Computed values

Formula	Space group	Case	Functional	Result
InAs₀.₀₆₂N₀.₉₃₈	P6₃mc, No. 186	random substitutional alloy	r²SCAN	average nearest-neighbor distance d(In–N) 2.17 Å; average nearest-neighbor distance d(In–As) 2.51 Å
ZnFe₀.₅Cr₁.₅O₄	Fd3̄m, No. 227	random substitutional alloy	r2SCAN+U	average nearest-neighbor distance d(Cr–O) 2.00 Å; average nearest-neighbor distance d(Fe–O) 2.03 Å
Sr₁.₅Ca₂.₅IrO₆	R3̄c, No. 167	random substitutional alloy	r²SCAN	average nearest-neighbor distance d(Ca–O) 2.50 Å; average nearest-neighbor distance d(Sr–O) 2.59 Å
YMg0.5Zn0.5	Pm-3m	random alloy	r²SCAN	average nearest-neighbor distance d(Y–Mg) 3.25 Å; average nearest-neighbor distance d(Y–Zn) 3.15 Å